Compound, Symmetry, Case, Method, Remark, Result
Ga2TaO5, P21/c, no spin, r²SCAN, -, formation energy -2.4 eV/atom
orthorhombic ZrO₂, #29, "cobalt interstitial defect (Coᵢ), at the chemical potential limit most favorable to the defect", r2SCAN with HSE06 band edges, further charges may be stable, formation energy with Fermi level at valence band top (charge +4) -5.20 eV; formation energy with Fermi level at valence band top (charge +3) -4.66 eV; formation energy with Fermi level at valence band top (charge +2) -2.71 eV; formation energy with Fermi level at valence band top (charge +1) -0.13 eV; formation energy with Fermi level at valence band top (charge 0) 3.69 eV; formation energy with Fermi level at valence band top (charge -1) 8.35 eV
LaYScAlO6, P42, -, r²SCAN, -, strain at the best match to Si(001) that keeps its symmetry 0.6 %; smallest cell that fits Si(001) within 2% 59 Å²; strain at the best simple match to Si(001) that keeps its symmetry 0.6 %; strain at the best simple match to Si(001) 0.6 %
Ba2Zn6Si3, P-62m, -, r²SCAN, -, interband ε2 (0.5 eV) 6.5; interband ε2 (0.75 eV) 15; interband ε2 (1 eV) 16; interband ε2 (1.25 eV) 16; interband ε2 (1.5 eV) 12; interband ε2 (2 eV) 29
cubic Cs₂LiNF₆, #225, -, r²SCAN, -, lowest optical phonon at the zone centre (negative if imaginary) -364.9 cm⁻¹
monoclinic ordered Sn₀.₅Si₀.₅HfO₄, #12, -, LDA, -, formation energy -3.1 eV/atom
orthorhombic NaAg(NO₂)₂, #43, -, r²SCAN, -, electron Frohlich coupling 10.9; hole Frohlich coupling 11.1; mean longitudinal polar phonon 26 meV
MnCoP2, Pmn21, -, r²SCAN, -, plasma frequency 2.15 eV; rms Fermi velocity 1.76 ×10⁵ m/s; resistivity times mean free path 20.8 ×10⁻¹⁶ Ω m²; lowest plasma frequency 0.97 eV; highest plasma frequency 3.25 eV; resistivity times mean free path along best axis 10.0 ×10⁻¹⁶ Ω m²
monoclinic Bi₂PtIrO₈, #10, -, r²SCAN, -, states at the Fermi level per eV per atom of its element (Bi 6s) 0.14; states at the Fermi level per eV per atom of its element (Bi 6p) 0.031; states at the Fermi level per eV per atom of its element (Pt 5d) 0.16; states at the Fermi level per eV per atom of its element (Ir 5d) 0.30; states at the Fermi level per eV per atom of its element (O 2p) 0.14
rhombohedral SiAsSe₃, #148, -, HSE06 with spin–orbit coupling, -, undoped conductivity over relaxation time (900 K) 0.00026 ×10¹⁸ per Ω m s
Fd-3m C(100) on Amm2 BaTiO3(100), -, -, r2SCAN+rVV10, -, shortest distance across 1.43 Å
T2-V₅SiB₂, -, -, r²SCAN, -, permittivity at 633 nm (ε1) 3.4; permittivity at 633 nm (ε2) 23
tetragonal Ag₂AuSnSe₄, #121, -, r2SCAN+rVV10, -, permittivity at 633 nm (ε1) 3.1; permittivity at 633 nm (ε2) 6.2
cubic MgZrIrIn, #216, -, r²SCAN, -, mean on site force constant (Mg) 104 N/m; mean on site force constant (Zr) 200 N/m; mean on site force constant (Ir) 134 N/m; mean on site force constant (In) 144 N/m
orthorhombic ZrPdAl₂, #62, -, r²SCAN, -, "electrons per atom (filled shells, Zr 4d) 3.1; band centre from the Fermi level (filled shells, Zr 4d) -2.28 eV; electrons per atom (filled shells, Pd 4d) 9.3; band centre from the Fermi level (filled shells, Pd 4d) -4.16 eV; electrons per atom (filled shells, Al 3p) 2.3; band centre from the Fermi level (filled shells, Al 3p) -3.38 eV"
orthorhombic KInBr₄, #52, -, r2SCAN+rVV10, -, "rms displacement at 298 K (K, a) 0.174 Å; rms displacement at 298 K (K, b) 0.196 Å; rms displacement at 298 K (K, c) 0.205 Å; rms displacement at 298 K (In, a) 0.158 Å; rms displacement at 298 K (In, b) 0.184 Å; rms displacement at 298 K (In, c) 0.177 Å"
monoclinic Cs₂Mg₂Te₂Se, #12, -, r2SCAN+rVV10 shifted to the HSE06 gap, -, refractive index at long wavelengths 2.11; electronic permittivity 4.46; refractive index at 589 nm 2.22; birefringence at long wavelengths 0.046; birefringence at 589 nm 0.059; Abbe number 14
Ca2Ga2O5, Ima2, -, r²SCAN, signs depend on the cell's orientation, Pockels coefficient (r33) -2.25 pm/V; Pockels coefficient (r13) 0.91 pm/V; Pockels coefficient (r51) 0.89 pm/V; Pockels coefficient (r23) 0.52 pm/V; Pockels coefficient (r42) 0.36 pm/V
Ca2Pd2Pt2As3, I-4m2, -, r²SCAN, -, resistivity times mean free path along worst axis 48.5 ×10⁻¹⁶ Ω m²
P4/nmm PrOI(001) on P42/mnm MgF2(100), -, -, r2SCAN+rVV10 with HSE06 band edges, 4f levels left out, valence offset (film less substrate) 4.89 eV; conduction offset (film less substrate) -0.417 eV
tetragonal Sr₂RhO₄, #139, -, r²SCAN, -, field gradient Vzz (Sr) -2.80 ×10²¹ V/m²; field gradient's asymmetry (Sr) 0.00; quadrupole coupling size (Sr) 20.7 MHz; highest NQR line (Sr) 3.44 MHz; field gradient Vzz (Rh) -5.97 ×10²¹ V/m²; field gradient's asymmetry (Rh) 0.00
monoclinic Rb₃HSe₂O₈, #15, -, r²SCAN, -, elastic constant (C11) 40.3 GPa; elastic constant (C12) 12.6 GPa; elastic constant (C13) 16.7 GPa; elastic constant (C22) 37.4 GPa; elastic constant (C23) 19.3 GPa; elastic constant (C33) 42.7 GPa
triclinic Li₃MgNbO₅, #2, (2̄12)-oriented surface, r²SCAN, -, surface ionization energy 6.9 eV
monoclinic TlPm(SeO₄)₂, #12, -, r²SCAN, -, mean Bader charge (Tl) 0.88 e; mean Bader charge (Pm) 2.36 e; mean Bader charge (Se) 3.01 e; mean Bader charge (O) -1.16 e